DFT results

Co3PtNi4Si4 (space group Pm); GGA-PBE; cell volume 136.9 Å³; number of formula units Z 1
Al$_{2}$MgSi$_{10}$O$_{24}$ (space group P1); r²SCAN; cell volume (Z = 1) 680.4 Å³
Ni$_{2}$ScLu$_{2}$ (space group R$\bar{3}$); r²SCAN; cell volume (hexagonal axes, Z = 9) 884.2 Å³
VInAs$_{2}$I$_{2}$ (space group Cm); PBE+D3(BJ); cell volume (12 atoms) 331.2 Å³
L10 PtCo; LDA; cell volume 25.15 Å³; number of formula units Z 1; volume per atom 12.57 Å³
CoF2 (space group P42/mnm); PBEsol+U; cell volume 69.76 Å³; number of formula units Z 2; volume per atom 11.63 Å³
Sr$_{2}$PI (space group R$\bar{3}$m); BLYP+D3(BJ); cell volume (hexagonal axes, Z = 3) 401.4 Å³
Al$_{8}$Cr$_{4}$Si$_{3}$ (space group P$\bar{1}$); r²SCAN; cell volume 209.1 Å³; number of atoms in the cell 15